Calculated properties

- melt-quenched amorphous zirconium-silicon (60 at.% Zr and 40 at.% Si): r²SCAN (remark: a learned potential made the glass) mass per unit volume 5.654 g/cc, mean coordination number 11.757, mean bond length 3.017 Å, energy of formation ΔEf -0.624 eV atom⁻¹
- Cd16Be7SnO24 (Pm): r²SCANh crystal density 6.53 g/cc, signed distance to the hull of all other phases (positive above) 124 meV atom⁻¹
- Ba3Ca2Si2N6 (C2/c): r²SCAN crystal density 4.69 g/cc, signed distance to the hull of all other phases (positive above) -35 meV atom⁻¹, cohesive energy of the solid 4.95 eV atom⁻¹
- melt-quenched amorphous Ta0.55Al0.34Ba0.11O2: r²SCAN+rVV10 (remark: a learned potential made the glass) mass per unit volume 6.153 g/cc, E 85.643 GPa, average cation coordination number 5.431, mean bond length 2.059 Å, energy of formation ΔEf -3.129 eV atom⁻¹
- BaGa12O19 (P63mc): r²SCAN crystal density 6.31 g/cc, signed distance to the hull of all other phases (positive above) 0 meV atom⁻¹, cohesive energy of the solid 4.99 eV atom⁻¹
- Nb2Se (C2/m): GGA-PBEsol crystal density 8.07 g/cc, signed distance to the hull of all other phases (positive above) -4 meV atom⁻¹, density of states at the Fermi energy 0.54 per eV per atom
- HfSnMoTe6 (P3): r²SCAN+rVV10 crystal density 6.95 g/cc, signed distance to the hull of all other phases (positive above) 42 meV atom⁻¹, cohesive energy of the solid 3.92 eV atom⁻¹, density of states at the Fermi energy 0.19 per eV per atom
- BaSr2Fe2N4 (P-1): r²SCAN crystal density 4.82 g/cc, cohesive energy of the solid 4.47 eV atom⁻¹
- Ba2BiGaO5 (P21): r²SCAN+U crystal density 6.92 g/cc
- LaPd3O4 (Pm-3n): r²SCAN crystal density 8.38 g/cc, signed distance to the hull of all other phases (positive above) 31 meV atom⁻¹, cohesive energy of the solid 4.99 eV atom⁻¹, density of states at the Fermi energy 0.39 per eV per atom
- Nb4Fe4BeAl15 (P-4m2): r²SCAN crystal density 4.81 g/cc, signed distance to the hull of all other phases (positive above) 38 meV atom⁻¹, cohesive energy of the solid 4.61 eV atom⁻¹, density of states at the Fermi energy 0.18 per eV per atom
- Rb2RhF6 (P-3m1): r²SCAN (remark: elastically unstable) crystal density 4.45 g/cc
- La5Pd2Au (I4/mcm): r²SCAN crystal density 8.07 g/cc
- K3LiGeO4 (Pbca): r²SCAN crystal density 2.96 g/cc, signed distance to the hull of all other phases (positive above) 53 meV atom⁻¹, cohesive energy of the solid 4.02 eV atom⁻¹
- Ag2HfVO5 (C2/c): r²SCAN+U crystal density 7.03 g/cc, signed distance to the hull of all other phases (positive above) 33 meV atom⁻¹
- Mo3Mn3C (Fd-3m): r²SCAN crystal density 8.52 g/cc, signed distance to the hull of all other phases (positive above) 11 meV atom⁻¹, cohesive energy of the solid 4.93 eV atom⁻¹, density of states at the Fermi energy 0.52 per eV per atom
- melt-quenched amorphous Se0.95Ag0.05: r²SCAN+rVV10 (remark: a learned potential made the glass) volumetric mass density 4.54 g/cc
- melt-quenched amorphous zirconium hafnium oxynitride (Zr0.6Hf0.4O0.8N0.8): r²SCAN+rVV10 (remark: a learned potential made the glass) mass per unit volume 7.361 g/cc, E 155.881 GPa, average cation coordination number 5.979, mean bond length 2.153 Å, energy of formation ΔEf -2.632 eV atom⁻¹
- Sr9Ca17CdO27 (R3m): r²SCAN crystal density 4.18 g/cc, signed distance to the hull of all other phases (positive above) 26 meV atom⁻¹, cohesive energy of the solid 5.44 eV atom⁻¹
- Ca2LaNi (Cmcm): r²SCAN crystal density 3.67 g/cc
- Y6CoGa2 (P-62m): r²SCAN crystal density 5.25 g/cc
- Bi2O3 (P-421c): r²SCAN+rVV10 crystal density 9.25 g/cc, signed distance to the hull of all other phases (positive above) 13 meV atom⁻¹, cohesive energy of the solid 4.06 eV atom⁻¹; vs experiment: density 9.17 g/cm³ (β, metastable phase); Bi2O3 (P21/c): cohesive energy 1735.6 kJ/mol (298.15 K, enthalpy of atomisation at 298 K)
- SiGe3C4 (P-43m): r²SCAN crystal density 5.302 g/cc, average nearest-neighbor distance ⟨dNN⟩ 1.928 Å, lattice constant a 4.516 Å, mean bond length at the Si site for 4-fold coordination 1.900 Å, mean bond length at the Ge site for 4-fold coordination 1.975 Å
- Sr2AlNbO6 (P4/mmm): HSE crystal density 5.432 g/cc, average nearest-neighbor distance ⟨dNN⟩ 2.079 Å, lattice constant a 3.919 Å, unit-cell parameter c 7.786 Å, mean bond length between the Sr site and its 11 nearest neighbours 2.757 Å